{"compound": "InZn6Ba12", "space_group": "#204", "method": "r2SCAN", "elastic constant (C11) [GPa]": 23.9, "elastic constant (C12) [GPa]": 9.3, "elastic constant (C44) [GPa]": 8.0}
{"compound": "CsVOBr4", "space_group": "C2", "method": "mBEEF", "remark": "doubtful", "hole mass (harmonic mean over directions) [m_e]": 3.775}